Calculated properties

r2SCAN gives Fe2Ni3Pd2 (C2/m) a V_zz(Fe) of -1.40 ×10²¹ V/m², an asymmetry parameter of the electric field gradient at Fe of 0.13, a V_zz(Pd) of -1.03 ×10²¹ V/m², an asymmetry parameter of the electric field gradient at Pd of 0.93, a modulus of the palladium nuclear quadrupole coupling e²Qq/h of 16.4 MHz and a max. NQR freq. (Pd) of 4.39 MHz.